monoclinic ZnLi₂GeS₄ (Pc) / DFT (r2SCAN) / unit-cell volume (Z = 2) 320.8 Å³
rock-salt AlAs / DFT (r2SCAN) / unit-cell volume 145.4 Å³ / number of formula units Z 4
tetragonal Ir₉NiMn₂ (P4/mmm) / DFT (r2SCAN) / unit-cell volume (12 atoms) 165.4 Å³
monoclinic InNiCoSb (P2₁) / DFT (PBEsol) / unit-cell volume (Z = 2) 123.7 Å³
monoclinic Ga₂MoSi (C2/c) / DFT (r2SCAN) / unit-cell volume (Z = 40) 2854 Å³
LuBiO4 (C2/c) / DFT (r2SCAN) / unit-cell volume (24 atoms) 305.2 Å³
monoclinic PbSnSeTe (Cm) / DFT (PBEsol) / unit-cell volume (16 atoms) 473.3 Å³
orthorhombic HgBaSe₂ (Pmc2₁) / DFT-LDA / unit-cell volume (Z = 4) 465.8 Å³
trigonal Bi₂Mg₂Ca (P3̄m1) / rVV10 / unit-cell volume 154.1 Å³ / number of formula units Z 1 / volume per atom 30.83 Å³
cubic InCs₂SbCl₆ (Fm3̄m) / r2SCAN+rVV10 / unit-cell volume 1354 Å³ / number of formula units Z 4
Pd4Pt2Si3 (Amm2) / DFT (r2SCAN) / unit-cell volume (18 atoms) 258.4 Å³
trigonal HgCdSTe (P3m1) / PBE+D3(BJ) / unit-cell volume 120.3 Å³ / number of formula units Z 1